1. Al$_{3}$Ge$_{2}$Hf$_{3}$Ir in #189: r²SCAN real part of the dielectric function at 633 nm 10, imaginary part of the relative permittivity at 633 nm 27
2. Fe$_{3}$Al (triiron aluminide) in #10: r²SCAN real part of the dielectric function at 633 nm -3.7, imaginary part of the relative permittivity at 633 nm 18
3. LiIrB in Fddd: r²SCAN real part of the dielectric function at 633 nm 11, imaginary part of the relative permittivity at 633 nm 16
4. CaGa$_{2}$Mg in #62: r²SCAN real part of the dielectric function at 633 nm 0.53, imaginary part of the relative permittivity at 633 nm 17